compound, space group, system, method, remark, result
orthorhombic Ba3Al2F12, #58, "S at the F position, 4g site at (0.04, 0.86, 0)", HSE06, further charges may be stable, (3+/+) level relative to the valence band maximum 2.09 eV; (3+/+) level's depth below the conduction band minimum 7.12 eV; (+/0) level relative to the valence band maximum 3.93 eV; (+/0) level's depth below the conduction band minimum 5.28 eV; (0/−) level relative to the valence band maximum 4.89 eV; (0/−) level's depth below the conduction band minimum 4.33 eV
tetragonal Cs3Ru2OCl10, #139, -, r2SCAN, -, MFA critical temperature Tc 928 K; Weiss constant θ -812 K
RuPoBr6, Cm, no spin, r2SCAN+rVV10, -, density 5.24 g/cc; cohesive energy 2.64 eV per atom
Mg2Sc2Pd3Pt9, I4/mmm, -, PBEsol, -, volume 15 Å³/atom
RbLiCeO3, Cmcm, -, r2SCAN, -, bulk modulus B 59 GPa
monoclinic BaTe2F10, #15, -, r2SCAN+rVV10, -, nearest-neighbour bond length d(Te–F) 1.92 Å; nearest-neighbour bond length d(Ba–F) 2.66 Å
DyFeO3 orthoferrite, -, -, r2SCAN+U, -, "highest phonon frequency ω_max 655 cm-1; average phonon frequency ⟨ω⟩ 330 cm-1; Debye temperature ΘD based on the mean phonon frequency ⟨ω⟩ 633 K; largest frequency gap in the phonon band structure 34 cm-1; zero-point vibrational energy (ZPVE) 61.4 meV atom⁻¹; constant-volume specific heat (Cv, 298 K) 0.371 kJ/(kg K)"
C40 chromium disilicide, -, "P at the Si position, in the growth limit that most favours this defect", r2SCAN with HSE06 band edges, further charges may be stable, energy of defect formation with the Fermi level at the gap centre 1.10 eV
trigonal K3HBr2, #164, -, r2SCAN+rVV10 shifted to the HSE06 gap, -, long-wavelength index of refraction 1.61; ε_inf 2.59; n at 589 nm 1.64; double refraction at long wavelengths 0.006; birefringence at 589 nm 0.006; Vd 29
Mg2PtZn, Pmmn, -, r2SCAN, -, ρλ along the worst axis 10.9 ×10⁻¹⁶ Ω m²
Zr3Au on an O-terminated diamond(100) substrate, -, -, r2SCAN with HSE06 band edges, this method failed its lab check, n-type SBH 3.24 eV; p-type SBH 2.06 eV
CaZn2, Imma, -, isotropic Eliashberg theory in r2SCAN, -, r2SCAN superconducting transition temperature from isotropic Eliashberg theory 0.1 K
Hf-for-Si substitution at the abrupt interface of SiO2 with (001)-oriented Si, -, 1.69×10¹⁴/cm², HSE06, an idealized interface; this method failed its lab check, "E_seg (from bulk Si) -4.07 eV; electron potential energy step due to the dopant, SiO2 side minus Si side -0.38 eV"
tetragonal AgZn2GaO4, #121, -, r2SCAN, signs depend on the cell's orientation, ionic Pockels coefficient r63 0.01 pm/V; ionic Pockels coefficient r41 1.18 pm/V
Ba2AuP, Fm-3m, at 300 K, r2SCAN+rVV10, -, Λ_median of heat-carrying phonons 5.3 nm; median speed of heat-carrying phonons 1.4 km/s; median phonon lifetime (heat-carrying modes) 4.3 ps
cubic Fe2AlSi, #225, -, r2SCAN, -, volume 11 Å³/atom